When the (101) surface of LaBO3 [Pnma] (ending in 2 O over La, from the bulk band edges) is calculated with HSE06, the surface electron affinity is -0.04 eV.